Simulation summary

1. a-Si0.52La0.43Ti0.05O0.93N0.57: r2SCAN meta-GGA (remark: a learned potential made the glass) energy of formation -2.558 eV per atom
2. a-SiO2–Y2O3 (78 mol% SiO2, 22 mol% Y2O3): r2SCAN meta-GGA (remark: a learned potential made the glass) energy of formation -3.218 eV per atom
3. a-Ge40Si14Te21.6Se24.4 (at.%): r2SCAN+D3 (remark: a learned potential made the glass) energy of formation -0.032 eV per atom
4. amorphous La65Al22Si13 oxide: r2SCAN meta-GGA (remark: a learned potential made the glass) energy of formation -3.478 eV per atom
5. a-As45Te55 (at.%): r2SCAN+D3 (remark: a learned potential made the glass) energy of formation 0.112 eV per atom